DFT results

Calculations on Ru substituting for Ir (next to 2 Fe, 8 Ir and 2 Pt) in FeIr6Pt [P4/mmm] (1 in 24) with r2SCAN+rVV10 yield an average DOS within approximately ±0.4 eV of the Fermi level of 1.021 states/eV per atom, a spin polarization ratio near the Fermi energy of 14.12 %, a net spin magnetisation per cell of 11.59 Bohr magnetons and a maximum atom-resolved spin moment of 3.213 Bohr magnetons. Calculations on an antimony atom occupying a tin lattice site (Sb_Sn) (site 1 of 2) in triclinic MoReSn2S8 [#1] (substituted fraction x = 1/6) with r2SCAN+rVV10 yield an average DOS within approximately ±0.4 eV of the Fermi level of 0.285 states/eV per atom. Calculations on Ag substituting for Au in L12 AuCu3 [Pm-3m] (1 in 8) with DFT-r2SCAN yield an average DOS within approximately ±0.4 eV of the Fermi level of 0.283 states/eV per atom. Calculations on neutral cobalt on the ruthenium site (Co_Ru) in orthorhombic RuCo4Ni3 [#47] (32-site supercell) with DFT-r2SCAN yield an average DOS within approximately ±0.4 eV of the Fermi level of 0.879 states/eV per atom, a spin polarization ratio near the Fermi energy of -58.91 %, a net spin magnetisation per cell of 45.79 Bohr magnetons and a maximum atom-resolved spin moment of 2.046 Bohr magnetons. Calculations on a phosphorus atom occupying a selenium lattice site (P_Se) (4-fold site) in cubic Bi5Se8 [#216] (dopant: P, 3.12%) with DFT-r2SCAN (remark: doubtful: the average over energy may be far from the value at the Fermi level itself, and can even change the other way) yield an average DOS within approximately ±0.4 eV of the Fermi level of 0.372 states/eV per atom. Calculations on a neutral vacancy on the tungsten sublattice (V_W) in orthorhombic ZrTiW2Si8 [#21] (24-site supercell) with DFT-PBEsol yield an average DOS within approximately ±0.4 eV of the Fermi level of 0.306 states/eV per atom. Calculations on a tantalum atom occupying a hafnium lattice site (Ta_Hf) (9-fold site) in monoclinic Hf3CuGa3 [#12] (dopant: Ta, 16.7%) with r2SCAN+SOC yield an average DOS within approximately ±0.4 eV of the Fermi level of 0.504 states/eV per atom. With HISS, we obtain for Sc6Ru4FeCo [P4/mmm] (2 + 2 superlattice) an average DOS within approximately ±0.4 eV of the Fermi level of 0.333 states/eV per atom, a spin polarization ratio near the Fermi energy of -6.64 % and a maximum atom-resolved spin moment of 3.017 Bohr magnetons.